Computed values

## As₂Ga₅P₂Sb (space group I-4m2)
DFT-PBEsol results
cell volume V: 453.3 Å³
number of atoms in the cell: 20
volume per atom: 22.67 Å³